ThO2 [P4/nmm] by DFT-HSE06 → unit cell volume 82.74 Å³, number of formula units Z 2, volume per atom 13.79 Å³
Ba2MnGaO5 [Ima2] by PBE+U → cell volume 554.8 Å³, number of formula units Z 4, volume per atom 15.41 Å³
SrZrO3 [Imma] by DFT-r2SCAN → unit cell volume (20 atoms) 278.4 Å³, volume per atom 13.92 Å³
AuScCa2O6 [Fm-3m] by DFT-PBEsol → cell volume 493.2 Å³, number of atoms in the cell 40
PbTiZrO2 [Cmcm] by DFT-HSE06 → volume of the unit cell 320.2 Å³, number of atoms in the cell 20
Zr16AlBi15O56 [R-3m] by DFT-r2SCAN → unit-cell volume (hexagonal axes) 3759 Å³, number of atoms in the cell 264
Pu2Rb2F7 [Cmmm] by DFT-r2SCAN → cell volume V 437.1 Å³, number of formula units Z 2
V2TaN3 [P-6m2] by DFT (LDA) → unit cell volume (Z = 1) 53.92 Å³
LaMg5Ga2 [Immm] by SevenNet-0 (machine-learned potential) → cell volume (16 atoms) 373.4 Å³
TiSrO3 [P4mm] by DFT-PBEsol → unit cell volume (5 atoms) 59.20 Å³, volume per atom 11.84 Å³
IrThB [P2_12_12_1] by DFT-r2SCAN → cell volume 209.3 Å³, number of atoms in the cell 12
Ag3Zn [Pm-3m] by DFT-PBEsol → cell volume V 63.99 Å³, number of atoms in the cell 4
Zn5Pd4La2 [Fmmm] by DFT-r2SCAN → conventional cell volume 832.9 Å³, number of formula units Z 4
Ta3NbO8 [Cm] by MACE-MPA-0 (machine-learned potential) → unit cell volume 324.2 Å³, number of formula units Z 2
Hg2SiTe4 [I-42m] by DFT-PBEsol → unit cell volume 463.9 Å³, number of atoms in the cell 14, volume per atom 33.14 Å³
SnGeP2 [I-42d] by rev-vdW-DF2 → unit cell volume 376.6 Å³, number of formula units Z 4, volume per atom 23.54 Å³
ZnRu2Ba2Sb4 [Cm] by DFT-r2SCAN → unit cell volume 986.8 Å³, number of atoms in the cell 36
Y3GaTe2 [C2/m] by DFT-r2SCAN → cell volume 686.9 Å³, number of formula units Z 4, volume per atom 28.62 Å³
ZrNd3Sb5 [P6_3/mcm] by r2SCAN+rVV10 → unit cell volume (Z = 2) 491.9 Å³
Pb2CaO3 [Pmmm] by DFT-r2SCAN → cell volume 125.2 Å³, number of formula units Z 1, volume per atom 20.86 Å³
Pd8ZrSc8Ba2Sb9S2 [I-4m2] by DFT-PBEsol → cell volume 1350 Å³, number of atoms in the cell 60
WTa2CN2 [Pm] by AM05 → volume of the unit cell (6 atoms) 66.63 Å³
TiCr2 [Fd-3m] by DFT-r2SCAN → cell volume V (Z = 8) 317.8 Å³
CdSbI [P2_1/m] by r2SCAN+D3(BJ) (remark: doubtful) → volume of the unit cell 231.6 Å³, number of atoms in the cell 6, volume per atom 38.60 Å³